Calculated properties

At the r²SCAN level, orthorhombic PdRuMg4La2 [Amm2, No. 38] shows a 44 component of the elastic stiffness tensor in Voigt notation of 22.6 GPa, a 55 component of the elastic stiffness tensor in Voigt notation of 27.8 GPa and a 66 component of the elastic stiffness tensor in Voigt notation of 41.5 GPa.